CdIn4As4S [R3m], S_{As} defect, site 3a: 0 0 0.95 by r²SCAN+rVV10 with HSE06 band edges (remark: Its formation energy is below zero at every Fermi level, so either the crystal takes up this defect in bulk, or a competing phase that would limit it isn't listed) => transition level above valence band (+1/0) 0.47 eV, transition level below conduction band (+1/0) 0.00 eV
YIn3Se4 [R-3m] by r²SCAN+rVV10 => vibrational free energy (50 K) 18 meV/atom, vibrational free energy (100 K) 10 meV/atom, vibrational free energy (200 K) -21 meV/atom, vibrational free energy (298 K) -63 meV/atom, vibrational free energy (600 K) -236 meV/atom, vibrational free energy (1000 K) -526 meV/atom
Ta4Ga2C [Pbam] by DFT (r2SCAN) => mean interband ε2 from 800 to 2500 nm 26
Ba2TiSe4 [P2_1/m] by r²SCAN and r²SCAN+rVV10 => highest polar longitudinal frequency 383 cm-1
Sr2TbAlSe5 [Cmc2_1], Va_{Se} defect, at (0, 0.5, 0.91) on Wyckoff site 4a, growth optimized to form this defect by r²SCAN+rVV10 with HSE06 band edges (remark: further charges may be stable) => formation energy with Fermi level in mid gap 1.42 eV
Zr5CuPb3 [P63/mcm] by DFT (r2SCAN) => electrons per atom (filled shells, Zr 4d) 3.1, band centre from the Fermi level (filled shells, Zr 4d) -1.58 eV, electrons per atom (filled shells, Cu 3d) 9.6, band centre from the Fermi level (filled shells, Cu 3d) -3.35 eV, electrons per atom (filled shells, Pb 6s) 1.4, band centre from the Fermi level (filled shells, Pb 6s) -9.15 eV
Cs3RbI4 [Cmmm] by WC => theoretical band gap 3.86 eV
AgCr(PO4)2 [P-1], at 600 K by r²SCAN+U => frequency below which heat is carried (50%) 72 cm-1, frequency below which heat is carried (90%) 290 cm-1